Calculated properties

At the PET-MAD level, a (010) slab of Sc5As4Se (Immm) shows an adsorption energy of intact H2 from a machine-learned potential, with geometries optimized by the same potential of -0.21 eV.